Computed values

compound  symmetry  functional  result
CrFeCoAg  F-43m  PBEsol  unit cell volume (16 atoms) 210.9 Å³; volume per atom 13.18 Å³
HfZr2Bi3  Cmcm  r2SCAN+rVV10  unit cell volume 594.0 Å³; number of atoms in the cell 24